Task: estimate the r²SCAN result for rhombohedral Ag2ZnC2O6 (R-3) (at a temperature of 300 K).
Answer: ω at 50% κph accumulation (100 nm grains) 49 cm-1 and ω at 90% κph accumulation (100 nm grains) 205 cm-1

Task: estimate the HSE06 result for rhombohedral SrGeF6 (R-3m).
Answer: calculated E_gap 8.3 eV

Task: estimate the r²SCAN shifted to the HSE06 gap result for monoclinic La2SiO5 (C2/c).
Answer: n(589 nm) at 40° from c 1.80, index of refraction at 31° to the a-axis for a wavelength of 589 nm 1.83 and index of refraction along b at a wavelength of 589 nm 1.83
When La2SiO5 (P21/c) is measured, the refractive index is 1.855 (at 589 nm, middle principal value).

Task: estimate the r²SCAN with HSE06 band edges result for a Sn substitutional on Ga in tetragonal Ga2SiSe (I-42d).
Answer: 300 K emission peak width (FWHM) for capture of a VBM hole by the 0 charge state 0.33 eV

Task: estimate the rev-vdW-DF2 result for Re2SeTe3 (P-1) (remark: doubtful: it includes the strain energy of another functional's geometry).
Answer: formation energy per atom 0.0 eV/atom

Task: estimate the r²SCAN+rVV10 result for amorphous Ge23Te44Se33 (remark: a learned potential made the glass).
Answer: vibrational specific heat (harmonic, T = 100 K) 0.188 kJ/(kg K), vibrational specific heat (harmonic, T = 150 K) 0.217 kJ/(kg K), vibrational specific heat (harmonic, T = 200 K) 0.230 kJ/(kg K), vibrational specific heat (harmonic, T = 250 K) 0.238 kJ/(kg K), vibrational specific heat (harmonic, T = 300 K) 0.242 kJ/(kg K) and vibrational specific heat (harmonic, T = 400 K) 0.246 kJ/(kg K)

Q: What does r²SCAN give for AcPdSi3 (I4mm)?
A: The absorption cross section per unit volume of a small sphere in water from 400 to 700 nm is 11 μm²/μm³ and the absorption cross section per unit volume of a small sphere in water from 700 to 1350 nm is 5.2 μm²/μm³.

Task: estimate the r²SCAN+rVV10 result for triclinic C16H32In2N4 (P-1).
Answer: per-atom electron population of the occupied In(5p) states 1.9, centre of gravity of the occupied In 5p states with respect to the top of the valence band -0.86 eV, per-atom electron population of the occupied C(2p) states 2.9 and centre of gravity of the occupied C 2p states with respect to the top of the valence band -4.63 eV

Q: What does r²SCAN give for cubic Au2Ge (Fm-3m)?
A: The compression modulus is 106 GPa.

Q: What does r²SCAN+U give for monoclinic MnAgAs2O7 (C2)?
A: The energy above the hull (EAH) is 24 meV per atom and the theoretical density is 5.09 g/cm3.

Q: What does r²SCAN with spin–orbit coupling give for n-type conduction in tetragonal SnCdAg2Se4 (I-42m) (remark: The undoped crystal's own electrons and holes change the coefficient by 10 μV/K or more up to 10¹⁸ per cm³ at 600 K and up to 10¹⁹ at 900 K, and the second set's often at heavier doping and lower temperature too. Those values hang on the gap, and on giving electrons and holes the same relaxation time. r2SCAN usually makes a gap too narrow. HSE06 gives these bands a gap of 0.65 eV)?
A: The peak thermoelectric power factor per relaxation time at room temperature is 0.73 ×10¹⁰ W/(m K² s), the peak thermoelectric power factor per relaxation time at 600 K is 2.3 ×10¹⁰ W/(m K² s) and the peak thermoelectric power factor per relaxation time at 900 K is 5.5 ×10¹⁰ W/(m K² s).

Task: estimate the r²SCAN result for tetragonal PdNbZr2(001) (P4/mmm) (outermost layer Zr, subsurface Nb).
Answer: electron work function 3.3 eV

Q: What does r²SCAN with hybrid band edges give for the GaN/a-Sc0.7Al0.3O0.91N0.39 interface (remark: a learned potential made the glass)?
A: The valence-edge offset (hole barrier) is -0.052 eV.

Q: What does r²SCAN give for Cr3Se3S (Cm)?
A: The D(EF) is 0.26 per eV per atom.

Q: What does r²SCAN give for hexagonal Nb2TaLiNa2O6 (P-6m2)?
A: The total magnetic moment per atom is 0.0 μB/atom.

Task: estimate the r²SCAN result for hexagonal Zn3Ir2Zr3 (P-62m).
Answer: formation energy per atom -0.6 eV/atom

Task: estimate the r²SCAN+rVV10 with HSE06 band edges result for P2_12_12_1 Ag2SiO3(001) on R-3m B(10-11).
Answer: band offset VBM(Ag2SiO3) − VBM(B) -1.49 eV and band offset CBM(Ag2SiO3) − CBM(B) -1.52 eV

Task: estimate the r²SCAN result for hexagonal BiO2 (P6_3/mmc).
Answer: total magnetic moment per atom 0.0 μB/atom

Q: What does HSE06 give for Ca2Co3Cu (R-3m)?
A: The lowest ω_opt(Γ) (< 0 if imaginary) is 109.1 cm-1.

Task: estimate the r²SCAN shifted to the HSE06 gap result for orthorhombic CuLuCaSeS2 (Cmcm).
Answer: refractive index at 589 nm for light polarized along a 2.69, index of refraction along b at a wavelength of 589 nm 2.62 and refractive index n in the crystallographic c direction at λ = 589 nm 2.68

Q: What does r²SCAN give for Ni–Au–P glass (44 at.% Ni, 31 at.% Au and 25 at.% P) (remark: a learned potential made the glass; the alloy has partly unmixed)?
A: The mass per unit volume is 11.3 g/cm3.

Q: What does DD-RSH-CAM give for Mo on Ga's site in beta-Ga2O3 (C2/m) (site 4i at 0.09 0 0.29)?
A: The zero-phonon transition energy for electron capture by the q = +3 defect is 3.20 eV, the Franck-Condon shift dFC for capture of an electron by a center of charge +3 is 1.22 eV, the average phonon energy ⟨ħω⟩ for electron trapping at a defect of charge +3 is 94 meV, the lower bound on the Huang–Rhys factor S for electron capture in charge state +3 is 12.9, the classical ΔEb for nonradiative electron capture at charge +3 is 0.80 eV and the vertical emission energy for radiative electron capture by the +3 state is 1.97 eV.

Task: estimate the r²SCAN result for monoclinic ZrAg2F6 (P2_1/c).
Answer: ⟨V_Bader⟩(Ag) 20.4 Å³, ⟨V_Bader⟩(Zr) 9.8 Å³ and ⟨V_Bader⟩(F) 15.5 Å³

Q: What does r²SCAN give for tetragonal YOF (P4/nmm)?
A: The theoretical density is 5.14 g/cm3, the E_compound − E_competing phases is 17 meV per atom and the atomization energy per atom is 6.81 eV/atom.
As measured, YOF (phase not stated) has a density of 5.18 g/cm³.